Calculated properties

γ′-tetranickel nitride (Ni4N) by PBEsol+DMFT → electronic heat capacity coefficient γ 27.855 mJ/(mol K²)
Hf2Cr4Zn3C3 in C2/c, no. 15 by r²SCAN → energy above hull 68 meV/atom, cohesive energy 4.83 eV/atom, states at Fermi level 0.40 per eV per atom, unenhanced Sommerfeld coefficient 11.3 mJ/(mol K²), density 8.86 g/cm³, formation energy with spin-orbit coupling -0.337 eV/atom
MgRh6In5 in Cmmm, no. 65 by r²SCAN → energy above hull 0.0 meV/atom, cohesive energy 4.43 eV/atom, states at Fermi level 0.20 per eV per atom, unenhanced Sommerfeld coefficient 5.8 mJ/(mol K²), density 10.41 g/cm³
Th2PuP3 in Immm, no. 71 by r²SCAN → energy above hull 8 meV/atom, cohesive energy 5.91 eV/atom, states at Fermi level 0.50 per eV per atom, unenhanced Sommerfeld coefficient 7.08 mJ/(mol K²), density 8.92 g/cm³, formation energy with spin-orbit coupling -1.691 eV/atom
B2 ScRh in Pm-3m, no. 221 by PBEsol+DMFT → electronic heat capacity coefficient γ 1.662 mJ/(mol K²); vs expt.: Sommerfeld coefficient 1.57 mJ/(mol K²) (CsCl type)
Y4SnN3 in P63/mmc, no. 194 by r²SCAN → energy above hull 35 meV/atom, cohesive energy 5.91 eV/atom, states at Fermi level 0.16 per eV per atom, unenhanced Sommerfeld coefficient 3.04 mJ/(mol K²), density 6.08 g/cm³, formation energy with spin-orbit coupling -1.648 eV/atom
Ba2GeSe2S2 in P21/m by r2SCAN+rVV10 → isochoric heat capacity (50 K) 72.1 J/(mol K), isochoric heat capacity (100 K) 119.7 J/(mol K), isochoric heat capacity (200 K) 153.3 J/(mol K), isochoric heat capacity (298 K) 163.8 J/(mol K), isochoric heat capacity (600 K) 171.5 J/(mol K), isochoric heat capacity (1000 K) 173.6 J/(mol K)
Y2Ag2Al3 in Cmcm by r²SCAN → energy above hull 90 meV/atom, cohesive energy 3.92 eV/atom, states at Fermi level 0.61 per eV per atom, unenhanced Sommerfeld coefficient 10.15 mJ/(mol K²), density 5.30 g/cm³
PbFeIn2O6 in R3, no. 146 by r2SCAN+U → energy above hull 104 meV/atom, states at Fermi level 0.14 per eV per atom, unenhanced Sommerfeld coefficient 3.3 mJ/(mol K²), density 7.63 g/cm³, formation energy with spin-orbit coupling -1.561 eV/atom
TiNi5Ga2 in I4/mmm by r²SCAN → energy above hull 35 meV/atom, cohesive energy 4.61 eV/atom, states at Fermi level 0.28 per eV per atom, unenhanced Sommerfeld coefficient 5.28 mJ/(mol K²), density 8.55 g/cm³
Y5Ru2Sn in I4/mcm, no. 140 by r²SCAN → energy above hull 22 meV/atom, cohesive energy 5.05 eV/atom, states at Fermi level 0.77 per eV per atom, unenhanced Sommerfeld coefficient 14.48 mJ/(mol K²), density 6.27 g/cm³, formation energy with spin-orbit coupling -0.489 eV/atom
VMoCoPt in Pmmm, no. 47 by r²SCAN → energy above hull 102 meV/atom, cohesive energy 5.41 eV/atom, states at Fermi level 0.55 per eV per atom, unenhanced Sommerfeld coefficient 5.16 mJ/(mol K²), density 12.32 g/cm³, formation energy with spin-orbit coupling -0.240 eV/atom
Suzuki-type Li6MgCl8 by r²SCAN → vibrational entropy (50 K) 28 J/(mol K), vibrational entropy (100 K) 126 J/(mol K), vibrational entropy (200 K) 312 J/(mol K), vibrational entropy (298 K) 444 J/(mol K), vibrational entropy (600 K) 694 J/(mol K), vibrational entropy (1000 K) 884 J/(mol K)
Ta2NbTe2Se4 in P3m1, no. 156 by r2SCAN+rVV10 → energy above hull 37 meV/atom, cohesive energy 5.13 eV/atom, states at Fermi level 0.44 per eV per atom, unenhanced Sommerfeld coefficient 9.36 mJ/(mol K²), density 7.65 g/cm³, formation energy with spin-orbit coupling -0.768 eV/atom
KLaSi(CN2)4 in P21212, no. 18 by r²SCAN → isochoric heat capacity (50 K) 60 J/(mol K), isochoric heat capacity (100 K) 126 J/(mol K), isochoric heat capacity (200 K) 196 J/(mol K), isochoric heat capacity (298 K) 240 J/(mol K), isochoric heat capacity (600 K) 304 J/(mol K), isochoric heat capacity (1000 K) 339 J/(mol K)
AgAu8Zn2 in C2/m, no. 12 by r²SCAN → energy above hull 12 meV/atom, cohesive energy 3.13 eV/atom, states at Fermi level 0.27 per eV per atom, unenhanced Sommerfeld coefficient 6.9 mJ/(mol K²), density 16.21 g/cm³, formation energy with spin-orbit coupling -0.116 eV/atom
Ca4Bi2Te in I-42d, no. 122 by r2SCAN+rVV10 → isochoric heat capacity (50 K) 79.1 J/(mol K), isochoric heat capacity (100 K) 134.4 J/(mol K), isochoric heat capacity (200 K) 162.4 J/(mol K), isochoric heat capacity (298 K) 168.7 J/(mol K), isochoric heat capacity (600 K) 172.9 J/(mol K), isochoric heat capacity (1000 K) 174.3 J/(mol K)
epsilon-tricobalt nitride (Co3N), (10-10) in-plane biaxial strain of +1.6%, no out-of-plane cell relaxation by PBEsol+DMFT → electronic heat capacity coefficient γ 44.64 mJ/(mol K²)
Mn2Rh4GaAl in P4/mmm, no. 123 by r²SCAN → energy above hull 0.0 meV/atom, cohesive energy 5.10 eV/atom, states at Fermi level 0.47 per eV per atom, unenhanced Sommerfeld coefficient 8.88 mJ/(mol K²), density 9.42 g/cm³
MgNi2IrO6 in R3, no. 146 by r2SCAN+U → vibrational entropy (50 K) 6 J/(mol K), vibrational entropy (100 K) 32 J/(mol K), vibrational entropy (200 K) 102 J/(mol K), vibrational entropy (298 K) 169 J/(mol K), vibrational entropy (600 K) 317 J/(mol K), vibrational entropy (1000 K) 439 J/(mol K)
(010) Ga2V2O7 surface in C2/m, no. 12, 4.3 Å slab by PBEsol+DMFT → electronic heat capacity coefficient γ 69.50 mJ/(mol K²)
YRu2GeAs in I4mm by PBEsol+DMFT → electronic heat capacity coefficient γ 4.315 mJ/(mol K²)
Cs3Cu2HgCl9 in P-3m1, no. 164 by r2SCAN+rVV10 → energy above hull 31 meV/atom, cohesive energy 3.01 eV/atom, states at Fermi level 0.13 per eV per atom, unenhanced Sommerfeld coefficient 4.5 mJ/(mol K²), density 4.58 g/cm³, formation energy with spin-orbit coupling -1.464 eV/atom
Ca2AlVO5 in Cm, no. 8 by r2SCAN+U → isochoric heat capacity (50 K) 17.1 J/(mol K), isochoric heat capacity (100 K) 63.9 J/(mol K), isochoric heat capacity (200 K) 133.2 J/(mol K), isochoric heat capacity (298 K) 169.2 J/(mol K), isochoric heat capacity (600 K) 207.0 J/(mol K), isochoric heat capacity (1000 K) 217.8 J/(mol K)
Co3RhSi8 in Pm-3m, no. 221 by GGA-PBEsol → mean linear thermal expansion coefficient at 300 K 8.233 10⁻⁶/K, mean Grüneisen parameter at 300 K 1.742, heat capacity at constant pressure at 300 K 261.6 J/(mol K), entropy at 298.15 K 261.6 J/(mol K)
Ti2AlN in R-3m by PBEsol+DMFT → electronic heat capacity coefficient γ 5.492 mJ/(mol K²); vs expt.: Ti2AlN (MAX phase, P63/mmc): Sommerfeld coefficient 5.92 mJ/(mol K²) (low-temperature heat capacity)
Sr6Ge5N2 in Pmmn, no. 59 by r²SCAN → isochoric heat capacity (50 K) 113 J/(mol K), isochoric heat capacity (100 K) 217 J/(mol K), isochoric heat capacity (200 K) 282 J/(mol K), isochoric heat capacity (298 K) 302 J/(mol K), isochoric heat capacity (600 K) 317 J/(mol K), isochoric heat capacity (1000 K) 322 J/(mol K)
titanium tetrafluoride (TiF4) in Pnma, no. 62 by r2SCAN+rVV10 → isochoric heat capacity (50 K) 23.0 J/(mol K), isochoric heat capacity (100 K) 52.0 J/(mol K), isochoric heat capacity (200 K) 84.0 J/(mol K), isochoric heat capacity (298 K) 100.0 J/(mol K), isochoric heat capacity (600 K) 116.5 J/(mol K), isochoric heat capacity (1000 K) 121.5 J/(mol K); vs expt.: heat capacity 114.27 J/(mol K) (298 K)
Ca3GeN in Pm-3m by r2SCAN, harmonic → ratio of the lowest phonon gap's upper edge to its lower (1 if there is no gap) by r2SCAN 1, zero-point energy by r2SCAN 36.7 meV per atom, vibrational entropy at 298 K by r2SCAN 157.0 J/(mol K)
Ta3Mo in P21/m, (010) surface, 4.6 Å film by PBEsol+DMFT → electronic heat capacity coefficient γ 13.392 mJ/(mol K²)
Ba3Se4I2 in C2/c by r2SCAN+rVV10 → vibrational entropy (50 K) 91.8 J/(mol K), vibrational entropy (100 K) 202.5 J/(mol K), vibrational entropy (200 K) 342.9 J/(mol K), vibrational entropy (298 K) 429.3 J/(mol K), vibrational entropy (600 K) 584.1 J/(mol K), vibrational entropy (1000 K) 698.4 J/(mol K)
Ti4Pd2Pt3 in C2/m by r²SCAN → energy above hull 54 meV/atom, cohesive energy 5.72 eV/atom, states at Fermi level 0.61 per eV per atom, unenhanced Sommerfeld coefficient 13.05 mJ/(mol K²), density 11.82 g/cm³, formation energy with spin-orbit coupling -0.826 eV/atom